Calculated properties

formula & space group & case & functional & remark & electron effective mass m* [m_0] \\
\hline
trigonal OsNaTeO$_{6}$ & P312 & - & r2SCAN & - & 1.70 \\
triclinic AlH$_{5}$C$_{6}$OCl$_{2}$ & P$\bar{1}$ & - & r2SCAN+rVV10 & - & 2.10 \\
hexagonal ZnSrPoO & P6$_{3}$mc & - & r2SCAN & - & 0.14 \\
orthorhombic iron(III) borate & Pnma & - & r2SCAN+U & - & 16.00 \\
tetragonal Mn$_{3}$Tl$_{4}$Cl$_{10}$ & I4/mmm & - & r2SCAN+U+rVV10 & - & 0.64 \\
triclinic CaH$_{6}$S$_{4}$O$_{16}$ & P$\bar{1}$ & - & r2SCAN+rVV10 & - & 0.57 \\
triclinic C$_{32}$H$_{22}$CuN$_{8}$O$_{4}$S$_{4}$ & P1 & - & HSE06+D3(BJ) & - & 2.98 \\
rhombohedral discandium trisulfide & R$\bar{3}$c & - & r2SCAN & - & 1.40 \\
rhombohedral Pb$_{3}$MgS$_{2}$Se$_{2}$ & R3m & - & OFR2 & - & 0.26 \\
cubic Mn$_{3}$MgCu$_{2}$O$_{8}$ & P4$_{3}$32 & - & r2SCAN+U & - & 2.10 \\
tetragonal GaInNa$_{2}$Te$_{4}$ & I$\bar{4}$2m & - & PBEsol & - & 0.12 \\
triclinic KCN$_{6}$O$_{2}$ & P$\bar{1}$ & - & r2SCAN & doubtful & 2.65 \\
hexagonal CdCaPH & P6$_{3}$mc & - & r2SCAN & - & 0.49 \\
monoclinic C$_{14}$H$_{12}$N$_{2}$O$_{2}$ & Pc & - & r2SCAN+rVV10 & - & 12.00 \\
monoclinic Cu$_{2}$KIBr$_{2}$ & P2$_{1}$/m & - & r2SCAN+rVV10 & - & 0.37 \\
monoclinic Ge$_{7}$Si$_{9}$ & Pm & - & r2SCAN & - & 0.31 \\
triclinic Y$_{3}$Sr$_{4}$F$_{17}$ & P1 & - & r2SCAN & - & 1.10 \\
tetragonal InAgMg$_{2}$S$_{4}$ & I$\bar{4}$2m & - & PBEsol & - & 0.20 \\
Mn2TeO6 & P42/mnm & - & r2SCAN+U & - & 8.90 \\
orthorhombic HgPb$_{2}$SSe$_{2}$ & Cmc2$_{1}$ & - & r2SCAN & - & 0.23 \\
AgPO3 & P21/c & - & r2SCAN & - & 0.57 \\
rhombohedral cadmium metagermanate & R$\bar{3}$c & at 5 GPa & PBEsol & - & 0.19 \\
tetragonal NpNa$_{2}$Cl$_{6}$ & P4$_{2}$/mnm & - & r2SCAN+rVV10 & - & 29.00 \\
trigonal TiSn$_{2}$S$_{4}$Se$_{2}$ & P3m1 & - & AK13 & - & 0.71 \\
InSb3S6 & P21/m & - & r2SCAN+D3(BJ) & - & 0.39 \\
tetragonal PbSi$_{4}$C$_{5}$ & I$\bar{4}$ & - & GFN1-xTB (tight binding) & - & 0.41 \\
monoclinic trizinc tellurate & P2$_{1}$/c & - & r2SCAN & - & 0.26 \\
monoclinic dipotassium pentasulfide & C2/m & - & HLE17 & doubtful & 1.58 \\
rhombohedral GeSnO$_{3}$ & R$\bar{3}$c & - & PBEsol & - & 1.02 \\
tetragonal In$_{2}$TeS$_{4}$ & I4/m & - & r2SCAN+rVV10 & - & 0.33 \\
triclinic Tl$_{4}$GeSiS$_{6}$ & P1 & - & r2SCAN+rVV10 & - & 0.51 \\
monoclinic TiCr$_{2}$Na$_{2}$S$_{6}$ & C2/m & - & r2SCAN & - & 3.60 \\